DFT results

compound & space group & system & functional & remark & work function [eV] \\
\hline
Fe-Ga compound FeGa₅ & I4/mcm & (001) slab & r²SCAN & - & 4.4 \\
CaCu5-type LaCo₅ & - & (0001) slab, outermost layer LaCo₂, subsurface 3 Co & r²SCAN & - & 3.1 \\
Ti₈CN₇ & Fm3̄m & (311) slab, outermost layer half a plane of Ti, subsurface CN₃ & r²SCAN & - & 2.5 \\
Co-Pd-Ni compound Co₂Pd₃Ni & P3m1 & (112̄0) slab, 6.6 Å film & r²SCAN & - & 4.5 \\
scandium beryllium boride (ScBeB) & P6₃/mmc & (101̄2) slab & r²SCAN & - & 3.8 \\
V3PtN & C2/m & (100) surface, 13.2 Å film & PBEsol & - & 4.9 \\
Ir-Rh-Ni-Al compound IrRh₂Ni₂Al₅ & R3m & (112̄0) slab, 6.2 Å film & r²SCAN & - & 4.9 \\
Rh-Cu compound Rh₅Cu & P4/mmm & (101) slab, 5.2 Å film & r2SCAN+SOC & - & 4.8 \\
Ce-Fe-Al compound CeFe₂Al₁₀ & Cmcm & (111) slab, outermost layer Al, subsurface Al and Al & r²SCAN & - & 4.4 \\
NaTa₃Ir₃CuSnGeSb₂ & R3m & (112̄0) slab & r²SCAN & - & 4.2 \\
A15 Nb₃Ga & - & (211) slab, outermost layer Nb, subsurface NbGa & r²SCAN & - & 3.9 \\
molybdenum cobalt nickel silicide (MoCoNi₂Si₅) & Imm2 & (100) slab, 7.6 Å film & LDA & doubtful & 4.8 \\
Nd-Ni-In compound Nd₂NiIn & Cmcm & (170) slab, no spin & PBEsol & - & 3.3 \\
CeAu4Si2 & Cmmm & (001) surface, ending in CeAu2 over Au2Si2 & r²SCAN & - & 3.8 \\
CrW2N3 & Cmcm & (010) surface & r²SCAN & - & 4.5 \\
Mg3La3PdIn2 & - & (10-10) film, about 13 Å thick (on the ordered crystal's own axes), with Ga for the outermost In & PBEsol & - & 2.9 \\
YMn4Al8 & I4/mmm & (101) surface, ending in Al over Al and Mn2Al2 & r²SCAN & - & 4.4 \\
Zr-Au-Zn compound ZrAuZn₄ & P6/mmm & (0001) slab, outermost layer half a plane of Au, subsurface 2 Zn & r²SCAN & - & 4.1 \\
Sc-Ni-Au compound Sc₄NiAu₃ & P4/mmm & (111) slab, no spin & r²SCAN & - & 3.4 \\
Th-Co-Sn compound ThCoSn & P6̄2m & (112̄1) slab, outermost layer 2 Co, subsurface 2 Th & r²SCAN & - & 3.3 \\
RbKBi2O6 & Fm-3m & (110) surface & r²SCAN & - & 6.8 \\
MnFeAs & F-43m & (110) surface, 3.8 Å film & MS-PBEl & doubtful & 4.0 \\
Ca-Pt-Cd compound Ca₂Pt₂Cd & Immm & (101) slab, outermost layer half a plane of Cd, subsurface Ca & r²SCAN & - & 3.1 \\
La-Ag-Cu compound LaAgCu & - & film, in (110) orientation,, about 8 Å thick (on the ordered crystal's own axes) & BEEF-vdW & - & 2.7 \\
Cu3POSe3 & Cm & (010) surface, ending in Cu over Se & r²SCAN & - & 5.5 \\
copper indium selenide (CuIn₂Se₄) & Fd3̄m & (311) slab & r2SCAN+rVV10 & - & 5.5 \\
B33 TiNi & Cmcm & (010) surface, ending in Ti over Ni & r²SCAN & - & 4.0 \\
gold antimonide (Au₃Sb₂) & Pbam & (010) slab, 4.2 Å film & HISS+SOC & doubtful & 4.9 \\
lanthanum tantalum germanide (LaTaGe₃) & P6₃/mmc & (101̄1) slab, outermost layer half a plane of Ge, subsurface Ta & r²SCAN & - & 4.6 \\
Fe-Ni compound Fe₃Ni₂ & Immm & (015) slab, outermost layer Fe₃Ni₂, subsurface Fe₃Ni₂ & r²SCAN & - & 4.8 \\
Sc-Al compound Sc₅Al & Cmmm & (010) slab, outermost layer Sc, subsurface Sc and Sc & r²SCAN & - & 3.5 \\
DyNi3Al9 & R32 & (10-10) surface, no spin & r²SCAN & - & 4.4 \\